- orthorhombic ZrTaMo2S8 [No. 25], W_Mo (site 1 of 2), on 1 of 4 sublattice sites: rVV10 density of states within about 0.4 eV of the Fermi energy 0.546 states/eV per atom
- monoclinic Cd3SeTe2 [No. 15]: PBEsol density of states within about 0.4 eV of the Fermi energy 0.366 states/eV per atom
- trigonal Zr2N [No. 164], neutral H_i, periodic cell with 27 atoms: PBEsol density of states within about 0.4 eV of the Fermi energy 0.730 states/eV per atom
- monoclinic Ag2Zn3Al2 [No. 12], neutral Zn_Ag, periodic cell with 28 atoms: r2SCAN+D4+SOC density of states within about 0.4 eV of the Fermi energy 0.304 states/eV per atom
- tetragonal Y2Ir4Ge3Si [No. 115], neutral Va_Y, periodic cell with 40 atoms: LDA density of states within about 0.4 eV of the Fermi energy 0.510 states/eV per atom
- monoclinic Ag2AsS3 [No. 8], Te_S (next to 2 Ag and 2 As), on 1 of 15 sublattice sites: LDA density of states within about 0.4 eV of the Fermi energy 0.288 states/eV per atom
- sudovikovite (platinum diselenide): LDA density of states within about 0.4 eV of the Fermi energy 0.274 states/eV per atom
- trigonal InB7P6As2 [No. 156], ε_biax = -1.6% in the (0001) plane: SCAN density of states within about 0.4 eV of the Fermi energy 0.099 states/eV per atom